{"compound": "Pb2CsF5", "space_group": "No. 139", "system": "uniaxial [100] strain of -1.6%", "method": "r2SCAN+rVV10+SOC", "volume per atom [Å^3/atom]": 18.4}
{"compound": "ferroselite (FeSe2)", "system": "Se vacancy defect (Vac_Se)", "method": "r2SCAN with HSE06 band edges", "(0/+1) CTL above the VBM [eV]": 0.71, "donor ionization energy (0/+1) [eV]": 0.88, "acceptor ionization energy (-1/0) [eV]": 0.72, "(-1/0) CTL below the CBM [eV]": 0.87, "(-2/-1) CTL above the VBM [eV]": 0.90, "(-2/-1) CTL below the CBM [eV]": 0.69}
{"compound": "WGd6O12", "space_group": "No. 148", "method": "r2SCAN", "per cent change in a-axis length for a unit-cell volume change of 1 per cent": 0.33, "Δc/c (%) per 1% ΔV/V": 0.34}
{"compound": "Ta2CrSr3O9", "space_group": "No. 164", "method": "r2SCAN+U", "saturation magnetization [T]": 0.12, "electron spin polarisation at ε_F [%]": -100}
{"compound": "ScNaAt4", "space_group": "No. 10", "method": "r2SCAN+rVV10 shifted to the HSE06 gap", "theoretical absorption onset energy minus bandgap [eV]": 0.01, "optical absorption edge at 10 μm⁻¹ (direct transitions only) [eV]": 3.07, "linear absorption coefficient (direct transitions, 589 nm) [per μm]": 0.00, "photovoltaic efficiency limit of a 0.5 μm film from direct optical transitions [%]": 16.1}
{"compound": "Hf2ZrC2", "space_group": "R-3m", "method": "r2SCAN", "ρ_calc [g/cm³]": 10.32, "energy relative to competing phases [meV atom⁻¹]": 45, "electronic density of states at the Fermi level N(E_F) [per eV per atom]": 0.50}
{"compound": "Pt2HfS6", "space_group": "No. 148", "method": "HSE06+D3(BJ)", "enthalpy of formation [eV per atom]": -0.89}
{"compound": "In2RuZr6", "space_group": "No. 189", "method": "r2SCAN", "5p orbital population per In atom (occupied states)": 2.5, "centre of gravity of the occupied In 5p states with respect to the Fermi energy [eV]": -2.08}
{"compound": "LiK2CsCl4", "space_group": "No. 63", "method": "r2SCAN+rVV10", "volume per atom [Å^3/atom]": 30.2}
{"compound": "CuGeSiP3", "space_group": "No. 8", "system": "conduction-band electrons", "method": "HSE06 + spin-orbit coupling", "Seebeck coefficient at 600 K and a carrier concentration of 1e+18 cm⁻³ [uV/K]": -179, "Seebeck coefficient at 600 K and a carrier concentration of 1e+19 cm⁻³ [uV/K]": -357, "Seebeck coefficient at 600 K and a carrier concentration of 1e+20 cm⁻³ [uV/K]": -196, "Seebeck coefficient at 600 K and a carrier concentration of 1e+21 cm⁻³ [uV/K]": -78}
{"compound": "ZnSeO3", "space_group": "Pnma", "system": "electrons", "method": "r2SCAN + spin-orbit coupling", "peak thermoelectric power factor per relaxation time at 300 K [×10¹⁰ W/(m K² s)]": 15, "peak thermoelectric power factor per relaxation time at 600 K [×10¹⁰ W/(m K² s)]": 41, "peak thermoelectric power factor per relaxation time at 900 K [×10¹⁰ W/(m K² s)]": 61}
{"compound": "ZnRuNiNb", "space_group": "No. 119", "method": "r2SCAN", "real part of the dielectric function at 633 nm": 9.6, "optical dielectric constant (imaginary part, 633 nm)": 35}